{"compound": "orthorhombic GeTe", "method": "HSE06 with spin-orbit coupling where it matters, at 300 K", "hole density-of-states effective mass (HSE06) [m0]": 0.21}